DFT results

According to r2SCAN meta-GGA, ScCoGa (C2/m) has a cell volume V (Z = 4) of 190.2 Å³. According to DFT (PBEsol), Nb2WMo4 (Fmm2) has a unit cell volume of 445.7 Å³, a number of atoms in the cell of 28 and a volume per atom of 15.92 Å³. At the DFT (PBEsol) level, Nb6VZn (I4/mmm) shows a unit cell volume (Z = 2) of 265.4 Å³ and a volume per atom of 16.59 Å³. According to DFT (PBEsol), SrAl6 (P4/mmm) has a conventional cell volume of 151.1 Å³, a number of atoms in the cell of 7 and a volume per atom of 21.59 Å³. At the PET-MAD-S 1.6 (machine-learned potential) level, TiZr5N6 (C2/m) shows a unit cell volume (24 atoms) of 282.6 Å³. At the r²SCAN+D3(BJ)-ATM level, Li3Al2GaO6 (C2/m) shows a conventional cell volume of 196.5 Å³ and a number of atoms in the cell of 24. At the r2SCAN meta-GGA level, Ti3SiN4 (Pm-3m) shows a unit-cell volume of 75.60 Å³ and a number of formula units Z of 1. At the PET-MAD-S 1.6 (machine-learned potential) level, WNbSi4 (C2/m) shows a cell volume V of 166.7 Å³, a number of formula units Z of 2 and a volume per atom of 13.89 Å³. At the BEEF-vdW level, Tb2MgPd2 (P4/mbm) shows a cell volume V of 229.8 Å³ and a number of formula units Z of 2. According to PET-MAD-S 1.6 (machine-learned potential), anatase TiO2 (I41/amd) has a cell volume V of 136.0 Å³ and a number of formula units Z of 4. At the PET-MAD-S 1.6 (machine-learned potential) level, Sc2InN3 (C2/m) shows a unit-cell volume of 281.8 Å³ and a number of formula units Z of 4. According to r2SCAN meta-GGA, Mn2GeP (P-6m2) has a unit cell volume of 60.80 Å³ and a number of formula units Z of 1. According to r²SCAN+rVV10, NdSe2 (P21/c) has a unit cell volume (Z = 4) of 297.0 Å³. According to SevenNet-0 (machine-learned potential), RuNiP (F-43m) has a unit cell volume (12 atoms) of 158.5 Å³ and a volume per atom of 13.21 Å³. At the DFT (PBE) level, Sr2TiTaO6 (P4/mmm) shows a conventional cell volume of 128.6 Å³ and a number of formula units Z of 1. At the r2SCAN meta-GGA level, Li3In2Se4F (Cm) shows a cell volume V of 3650 Å³, a number of atoms in the cell of 160 and a volume per atom of 22.81 Å³. According to r2SCAN meta-GGA, alpha-WB (I41/amd) has a volume of the unit cell (16 atoms) of 165.4 Å³. At the r²SCAN+rVV10 level, RbRhHg3 (P63/mmc) shows a volume of the unit cell (10 atoms) of 255.3 Å³ and a volume per atom of 25.53 Å³. At the DFT (PBEsol) level, In5Ga2P5As2 (Imm2) shows a conventional cell volume (Z = 2) of 687.7 Å³. According to DFT (PBEsol), NbTi2O6 (C222) has a unit cell volume (Z = 2) of 377.3 Å³. At the r²SCAN+rVV10 level, ordered VBr0.5Cl1.5 (Pmmn) shows a unit cell volume of 264.1 Å³ and a number of atoms in the cell of 12. According to vdW-DF3-opt2, CaGaN (P4/nmm) has a cell volume V (Z = 2) of 94.61 Å³ and a volume per atom of 15.77 Å³. According to SevenNet-l3i5 (machine-learned potential), IrPdCoNiSi2 (Pmm2) has a conventional cell volume of 75.81 Å³ and a number of formula units Z of 1. At the PET-MAD-S 1.6 (machine-learned potential) level, CdMg4S5 (R3m) shows a unit cell volume (hexagonal axes) of 696.9 Å³ and a number of formula units Z of 3.